Computed values

At the r2SCAN+rVV10 level, monoclinic Hf2CoSb in #11 shows a unit cell volume (8 atoms) of 152.2 Å³. According to DFT-r2SCAN, Li3YBi2Se2S4 in P-3m1 has a conventional cell volume of 264.4 Å³ and a number of formula units Z of 1.